Simulation summary

At the HSE06 hybrid DFT level, CdTh5Se4 [I4/m] shows a HSE06 bulk modulus of 95 GPa, a HSE06 shear modulus G of 27 GPa and a modulus of elasticity (HSE06) of 73 GPa. At the r²SCAN+rVV10 level, RbLaS2(0001) [R-3m] on a WSe2(0001) [P63/mmc] substrate shows a work of separation (WoS) of 0.189 J/m^2, a shortest nearest-neighbour distance across the interface of 3.48 angstrom and an interface dipole potential step ΔV of -1.45 eV. At the DFT (PBEsol) level, CaYPd4Si2P2 [P4mm] (+3% [110] uniaxial strain) shows a volume of 16.6 A^3/atom. At the HSE06+D3(BJ) level, PtF2Br2 [Cmmm] shows a volume of 18.8 A^3/atom. At the r2SCAN meta-GGA level, MgMoFe4 [F-43m] shows a reflectance trough wavelength of 650 nm and a dip reflectivity R_dip of 53 %. At the r2SCAN meta-GGA level, Sc5PS5 [C2/m] shows a spectral width of the indefinite-permittivity range of 0.00 eV and a mean imaginary part of the interband dielectric function from 800 to 2500 nm of 5.6. At the r2SCAN meta-GGA level, LaNiN3 [C2/m] shows an E above hull of 48 meV/atom, a cohesive energy of 5.17 eV atom⁻¹ and a ρ_calc of 4.98 g/cc. According to r2SCAN meta-GGA, Y4SiTe3 [Cmmm] has a calculated Eg of 0.00 eV. According to r²SCAN+D3(BJ), Te5Se3O16 [Pm] has an average electron effective mass of 0.98 m_e. At the DD-RSH-CAM level, a S vacancy (V_S) in BiSbS3 [Pnma] (4c (0.32, 0.25, 0.21)) (remark: further charges may be stable) shows a trap level Et − Ev (2+/0) of 1.19 eV and a trap depth Ec − Et (2+/0) of 0.67 eV. According to r2SCAN meta-GGA, Y4PtIn [F-43m] has an interband ε2 at 3 eV of 9.3 and an interband ε2 at 5 eV of 7.5. According to r²SCAN with spin–orbit coupling, Y4CoPt3 [Pmm2] has a total spin magnetisation (μ₀M_spin) of 0.09 T.